{"compound": "BiSnAu", "space_group": "No. 216", "method": "MACE-MPA-0 (machine-learned potential)", "volume of the conventional unit cell (Z = 4) [Å³]": 336.8}
{"compound": "Ag₄MgP₂", "space_group": "No. 136", "method": "PET-OMAD-S (machine-learned potential)", "volume of the conventional unit cell (14 atoms) [Å³]": 249.6, "volume per atom [Å³]": 17.83}
{"compound": "IrInCoS₄", "space_group": "No. 91", "method": "r2SCAN+rVV10", "volume of the conventional unit cell (28 atoms) [Å³]": 532.0}
{"compound": "Bi₂CaSiO₆", "space_group": "No. 14", "method": "DFT (r2SCAN)", "volume of the conventional unit cell (40 atoms) [Å³]": 574.4, "volume per atom [Å³]": 14.36}
{"compound": "CdO (cadmium oxide)", "space_group": "No. 216", "method": "revPBE", "volume of the conventional unit cell (8 atoms) [Å³]": 138.3}
{"compound": "kotulskite (PdTe)", "space_group": "P63/mmc", "method": "PET-OMat-S (machine-learned potential)", "volume of the conventional unit cell [Å³]": 88.17, "number of atoms in the cell": 4}
{"compound": "NbTaN₂", "space_group": "No. 25", "method": "PET-MAD-S 1.6 (machine-learned potential)", "volume of the conventional unit cell [Å³]": 43.37, "number of formula units Z": 1}
{"compound": "Ag2ZnSnS4", "space_group": "Pmn21", "method": "r2SCAN+rVV10", "volume of the conventional unit cell [Å³]": 361.4, "number of formula units Z": 2, "volume per atom [Å³]": 22.59}